{"compound": "Rb2RaO2", "space_group": "P21/c", "method": "r2SCAN+rVV10", "EFG tensor eigenvalue Vzz for Ra [×10²¹ V/m²]": 40.7, "radium electric field gradient (EFG) asymmetry parameter": 0.48}
{"compound": "Ru(0001) on In2O3(01−12) (corundum structure)", "method": "r2SCAN+rVV10", "film–substrate separation [Å]": 1.92}
{"compound": "olivine-type Ca2SiS4", "system": "Pm_Ca defect, site 4c at 0.23 0.25 0.48, in the growth that favours it most", "method": "r2SCAN with HSE06 band edges", "remark": "further charges may be stable", "energy of defect formation with the Fermi level at the gap centre [eV]": 0.17}
{"compound": "SrCaGa3", "space_group": "Cmcm", "method": "r²SCAN", "perceptual lightness L*": 76, "color coordinate a*": 1, "CIELAB b*": 11, "CIELAB chroma": 11}
{"compound": "Sr3IrO6", "space_group": "R-3", "system": "at 300 K", "method": "r²SCAN", "cubic anharmonic force as a percentage of the harmonic force at classical thermal displacements": 16, "percent of heat-carrying phonon scattering due to four-phonon processes": 3, "wave-like tunneling share of κL in percent": 5}
{"compound": "C15H22O", "space_group": "P21", "method": "r2SCAN+rVV10", "E_above_hull [meV per atom]": 111, "crystal binding energy relative to isolated atoms [eV per atom]": 4.61, "mass density [g/cm^3]": 1.20}
{"compound": "YMoN3", "space_group": "P21/m", "system": "at 600 K", "method": "r²SCAN", "κph [W m-1 K-1]": 7.0, "lattice contribution to thermal conductivity in the isotopically pure limit [W m-1 K-1]": 7.0, "lattice thermal conductivity at a crystallite size of 100 nm [W m-1 K-1]": 4.9, "lattice contribution to the thermal diffusivity [mm²/s]": 2.9, "constant-volume heat capacity [MJ/(m³ K)]": 2.45, "heat-capacity-weighted mean anharmonic linewidth relative to frequency (%)": 3.0}
{"compound": "(10-10)-oriented ScNb2B6 surface", "space_group": "P6/mmm", "system": "9.3 Å film", "method": "LDA", "remark": "doubtful: it includes the strain energy of another functional's geometry", "surface energy γ [J/m²]": 4.24}
{"compound": "BaSrAu10", "space_group": "Pmmm", "method": "r²SCAN", "bandgap calculated with spin–orbit coupling (SOC) [eV]": 0.00}
{"compound": "CsCaHF2", "space_group": "P4/mmm", "system": "Ba_Cs defect, 1 in 8", "method": "HSE06", "remark": "doubtful", "total spin magnetic moment of the cell [Bohr magnetons]": 0.250, "max. atomic spin moment ms [Bohr magnetons]": 0.015}
{"compound": "alpha-SnSe", "space_group": "Pnma", "system": "positive charge carriers (holes)", "method": "r2SCAN+SOC", "remark": "The undoped crystal's own electrons and holes change the coefficient by 10 μV/K or more up to 10¹⁸ per cm³ at 900 K, and the second set's often at heavier doping and lower temperature too. Those values hang on the gap, and on giving electrons and holes the same relaxation time. r2SCAN usually makes a gap too narrow. HSE06 gives these bands a gap of 1.01 eV", "thermoelectric power at 600 K and a carrier density of 1e+18 cm⁻³ [μV/K]": 595, "thermoelectric power at 600 K and a carrier density of 1e+19 cm⁻³ [μV/K]": 399, "thermoelectric power at 600 K and a carrier density of 1e+20 cm⁻³ [μV/K]": 212, "thermoelectric power at 600 K and a carrier density of 1e+21 cm⁻³ [μV/K]": 66}
{"compound": "Na5PuO6", "space_group": "C2/m", "method": "r²SCAN", "modulus of the Pu atomic spin moment with SO coupling [Bohr magnetons]": 1.09, "total spin moment M_spin with spin–orbit coupling (SOC) [μB per formula unit]": 0.97}
{"compound": "AmS2", "space_group": "P21/m", "method": "PBEsol+SOC", "remark": "not the ground state", "DOS within ~0.4 eV of EF [states/eV per atom]": 1.258, "max. atomic spin moment ms [Bohr magnetons]": 5.577, "magnitude of the largest atomic orbital magnetic moment [Bohr magnetons]": 1.352}
{"compound": "PuBr2", "space_group": "P-3m1", "method": "r2SCAN+rVV10", "volume per atom [Å³/atom]": 30.4}
{"compound": "columbite-type NiV2O6", "space_group": "Pbcn", "method": "r2SCAN+U", "computed band gap [eV]": 2.14}
{"compound": "TaV3Te8", "space_group": "P-6m2", "method": "r2SCAN+rVV10", "modulus of the Ta atomic spin moment with SO coupling [Bohr magnetons]": 0.10, "modulus of the V atomic spin moment with SO coupling [Bohr magnetons]": 1.30, "total spin moment M_spin with spin–orbit coupling (SOC) [μB per formula unit]": 1.27}